Pd6Hg2B (Fm-3m) by r2SCAN -> shear modulus G 38 GPa, Young's modulus 106 GPa
Al4 Ir3 Pt1 Y2 (P-4m2) by r2SCAN -> g(E_F) 0.45 per eV per atom